First-principles data

Compound & Space group & Theory & Remark & Result \\
\hline
Rb$_7$Th$_2$Se$_8$ & P$\bar{1}$ & r²SCAN & - & unit-cell volume (34 atoms) 1328 Å³ \\
Sr$_3$Pd$_4$Sn$_4$ & C2/m & r²SCAN & - & unit-cell volume 570.2 Å³; number of atoms in the cell 22 \\
YNi$_2$Ga$_5$ & Immm & GGA-PBEsol & - & unit-cell volume 251.8 Å³; number of atoms in the cell 16 \\
Cs$_2$KBi & P6$_3$/mmc & HSE06+D3 & - & unit-cell volume 389.5 Å³; number of formula units Z 2 \\
zinc-blende vanadium mononitride & F$\bar{4}$3m & PW91 & not the ground state & unit-cell volume 88.82 Å³; number of atoms in the cell 8 \\
zinc(II) oxide & P4$_2$/mnm & PET-OMAD-S (machine-learned potential) & - & unit-cell volume (Z = 4) 98.79 Å³; volume per atom 12.35 Å³ \\
orthorhombic perovskite NaOsO$_3$ & - & GGA-PBE & - & unit-cell volume 222.2 Å³; number of atoms in the cell 20; volume per atom 11.11 Å³ \\
CdHg$_4$S$_5$ & I$\bar{4}$m2 & PET-OMat-S (machine-learned potential) & - & unit-cell volume 536.1 Å³; number of formula units Z 2 \\
KLiSbNbO$_6$ & R3 & SevenNet-l3i5+D3(BJ) (machine-learned potential) & - & unit-cell volume (hexagonal axes, Z = 3) 362.7 Å³ \\
SnGe & P6$_3$mc & LDA & - & unit-cell volume 108.9 Å³; number of formula units Z 2; volume per atom 27.23 Å³ \\
Tl$_2$TeBr$_6$ & I4/m & rev-vdW-DF2 & - & unit-cell volume (18 atoms) 592.2 Å³; volume per atom 32.90 Å³ \\
vanadium oxysulfate & Cc & r²SCAN+U+rVV10 & - & unit-cell volume (56 atoms) 637.3 Å³ \\